| Formula | Symmetry | System | Theory | Remark | Result |
|---|---|---|---|---|---|
| NbSiB | Pmmm, No. 47 | - | r2SCAN meta-GGA | - | density ρ 6.20 g/cm3; ΔE vs. competing phases 26 meV atom⁻¹; total density of states (TDOS) at EF 0.16 per eV per atom |
| YVNi4 | F-43m, No. 216 | - | r2SCAN meta-GGA | not the ground state | density ρ 7.570 g/cm3; average nearest-neighbor distance ⟨dNN⟩ 2.561 angstrom; cell parameter a 6.901 angstrom; mean bond length between the V site and its 16 nearest neighbours 2.891 angstrom |
| UWN4 | P4/mmm, No. 123 | +0.5% biaxial strain parallel to (001) | revTPSS | - | calculated VBM–CBM gap 0.00 eV |
| Tm2O2Se | P-3m1, No. 164 | - | r2SCAN meta-GGA | - | bulk modulus B0 129 GPa |